First-principles data

Compound & Symmetry & Functional & Result \\
\hline
SrLa$_{2}$ON$_{2}$ & Immm & DFT-HSE06 & volume of the conventional unit cell (Z = 2) 218.3 Å³ \\
Ca$_{8}$Pd & Fm$\bar{3}$m & HISS & cell volume (Z = 4) 1484 Å³ \\